DFT results

Task: estimate the r2SCAN result for CaCu2Mg (R-3m).
Answer: avg. Bader vol. (Ca) 16.0 Å3, avg. Bader vol. (Mg) 8.3 Å3 and avg. Bader vol. (Cu) 29.3 Å3

Q: What does r²SCAN+U+rVV10 give for Cl6CrCsIn2 (Pmn2_1)?
A: The enthalpy of formation is -1.42 eV per atom.

Task: estimate the r2SCAN result for La5Pd (Cmmm).
Answer: bulk modulus 29 GPa

Task: estimate the PET-OMAD-S (machine-learned potential) result for Ag5Al (P4/mmm).
Answer: frequency of the lowest Γ-point optical mode (negative values denote imaginary frequencies) 56.21 cm^-1